DFT results

| Formula | Space group | Theory | Result |
|---|---|---|---|
| Y3In3AlGaN8 | Cm | LDA | cell volume V 385.8 Å³; number of formula units Z 2; volume per atom 12.06 Å³ |
| Ag24NP7Se32 | No. 8 | r²SCANh | cell volume V (128 atoms) 3089 Å³ |
| Ba2Fe3O7 | No. 160 | r²SCAN | cell volume V (hexagonal axes) 1322 Å³; number of atoms in the cell 72 |
| AsMgPt | No. 216 | r²SCAN | cell volume V 222.5 Å³; number of atoms in the cell 12 |
| AlN | No. 225 | r²SCAN+D3(BJ) | cell volume V 65.43 Å³; number of atoms in the cell 8; volume per atom 8.179 Å³ |
| CaLa2Mg | No. 123 | PBEsol | cell volume V 134.3 Å³; number of formula units Z 1 |
| HgS2Zn | No. 160 | LDA | cell volume V (hexagonal axes) 258.9 Å³; number of formula units Z 3 |
| Mg2N4SiSn | No. 6 | r²SCAN | cell volume V 98.80 Å³; number of atoms in the cell 8 |
| CaPr2S4 | No. 122 | HSE06 | cell volume V 638.1 Å³; number of formula units Z 4 |
| Cl6CoNa3 | No. 2 | r²SCAN+U | cell volume V 482.8 Å³; number of atoms in the cell 20 |
| Ge2HfO8Sn | No. 65 | HSE06 | cell volume V (24 atoms) 258.8 Å³; volume per atom 10.78 Å³ |
| Pt7AgSb2 | I4/mmm | r²SCAN | cell volume V (20 atoms) 357.0 Å³ |
| Ca2NdO6Ta | No. 7 | HSE06 | cell volume V 268.4 Å³; number of atoms in the cell 20 |
| CsIn2Rb3Te4Tl2 | No. 6 | HSE06 | cell volume V 527.8 Å³; number of formula units Z 1 |
| CMoTi | No. 109 | r²SCAN | cell volume V (Z = 4) 154.8 Å³ |
| AsSiTa | No. 129 | r²SCAN | cell volume V (6 atoms) 96.66 Å³ |
| L1₁-ordered CuPt | - | r²SCAN | cell volume V (hexagonal axes) 81.68 Å³; number of atoms in the cell 6 |
| Mg2PAs3 | Cmc21 | PET-OMAD-S (machine-learned potential) | cell volume V 581.1 Å³; number of formula units Z 4; volume per atom 24.21 Å³ |
| F6InNaSr | No. 149 | PBEsol | cell volume V (Z = 1) 143.3 Å³ |
| Al2LuO6Sc | No. 146 | r²SCAN | cell volume V (hexagonal axes) 297.9 Å³; number of formula units Z 3; volume per atom 9.932 Å³ |
| BeAg2Br4 | I-42m | HSE06 | cell volume V (14 atoms) 427.9 Å³ |
| ordered Ga0.875Al0.125N | No. 115 | MACE-MPA-0 (machine-learned potential) | cell volume V 184.8 Å³; number of atoms in the cell 16 |
| CoNi5Ti6 | No. 12 | r²SCAN | cell volume V 324.9 Å³; number of formula units Z 2; volume per atom 13.54 Å³ |
| Ba2CuO4 | I4/mmm | r²SCAN | cell volume V (Z = 2) 207.6 Å³ |
| NbO5Ti4 | No. 12 | r²SCAN | cell volume V (20 atoms) 218.6 Å³; volume per atom 10.93 Å³ |
| CsH2KPd | No. 160 | PET-OMat-S (machine-learned potential) | cell volume V (hexagonal axes) 452.3 Å³; number of formula units Z 3; volume per atom 30.16 Å³ |
| LaSe4SrY | No. 24 | HSE06 | cell volume V (28 atoms) 729.7 Å³; volume per atom 26.06 Å³ |
| NbPtS2Se2 | No. 8 | r²SCAN+D3(BJ) | cell volume V (Z = 2) 246.7 Å³ |
| NiSi9 | No. 194 | r²SCAN | cell volume V (Z = 2) 412.6 Å³; volume per atom 20.63 Å³ |
| fergusonite LaNbO4 | - | r²SCAN | cell volume V 335.3 Å³; number of formula units Z 4 |
| BaIn2Mg2Sc | No. 164 | PBEsol | cell volume V 167.8 Å³; number of atoms in the cell 6 |
| CuRh2Ti3 | No. 123 | HSE06 | cell volume V (6 atoms) 86.92 Å³; volume per atom 14.49 Å³ |